First-principles data

According to SevenNet-0 (machine-learned potential), PbSrZrSnO6 (F-43m) has a unit cell volume (40 atoms) of 574.3 Å³. At the DFT (PBEsol) level, ZrVAg (P4/nmm) shows a conventional cell volume (Z = 2) of 103.4 Å³ and a volume per atom of 17.24 Å³. At the SevenNet-l3i5 (machine-learned potential) level, YAlO3 (R-3c) shows a volume of the conventional unit cell (hexagonal axes, Z = 6) of 312.4 Å³. According to r2SCAN+rVV10, HfZr4Zn5 (P4/mmm) has a cell volume V of 180.2 Å³ and a number of atoms in the cell of 10. According to PET-MAD-S 1.6 (machine-learned potential), Pt2CuGa (Cmmm) has a cell volume V of 111.8 Å³ and a number of formula units Z of 2. According to DFT (PBEsol), GdMoO4 (I4_1/amd) has a conventional cell volume (24 atoms) of 349.7 Å³ and a volume per atom of 14.57 Å³. At the HISS level, PdTe5 (P2/m) shows a volume of the conventional unit cell of 175.0 Å³ and a number of atoms in the cell of 6. At the r2SCAN meta-GGA level, Pt3Fe4 (R3) shows a conventional cell volume (hexagonal axes) of 288.5 Å³, a number of formula units Z of 3 and a volume per atom of 13.74 Å³. At the DFT-LDA level, Sc2ZnSi2 (P4/mbm) shows a conventional cell volume (10 atoms) of 162.5 Å³. According to HSE06 hybrid DFT, hcp Ni (P6_3/mmc) (remark: doubtful: the run may have ended in a false, metastable or unconverged electronic or spin state) has a cell volume of 23.54 Å³ and a number of atoms in the cell of 2. According to optB86b-vdW, WIrRh2 (Cmcm) has a conventional cell volume of 228.3 Å³ and a number of formula units Z of 4. At the DFT (PBE) level, Ti2MoRu (P2/m) shows a volume of the conventional unit cell (4 atoms) of 61.28 Å³ and a volume per atom of 15.32 Å³.